Calculated properties

## Cs2KMoBr3Cl3 [#42]
LDA results
remark: doubtful: it includes the strain energy of another functional's geometry
energy of mixing from Cs2KMoBr6 and Cs2KMoCl6 in the Fm-3m structure: 2.800 meV/atom

## Y2ScSbO7 [#74]
HSE06 results
calculated band gap: 4.74 eV